Calculated properties

DFT-r2SCAN run on Ca2NiRhSn4 (Amm2) finished: density of electronic states at εF = 0.38 per eV per atom
DFT-r2SCAN run on Sc₆Ge₂BiTe₃ (C2/m, no. 12) finished: density of electronic states at εF = 0.25 per eV per atom